First-principles data

When manganese(IV) oxide (MnO₂) (No. 14) is calculated with r2SCAN, the unit-cell volume is 162.9 Å³ and the number of atoms in the cell is 18.

When SrSbO2Cl (P21/m) is calculated with HSE06, the unit-cell volume is 215.8 Å³ and the number of formula units Z is 2.

We ran r2SCANh on TiPbSr₂O₆ (No. 87) and found that its unit-cell volume (Z = 2) is 262.2 Å³ and its volume per atom is 13.11 Å³.

When AgNbSiS4 (R-3m) is calculated with r2SCAN+rVV10, the unit-cell volume (hexagonal axes) is 764.4 Å³ and the number of atoms in the cell is 42.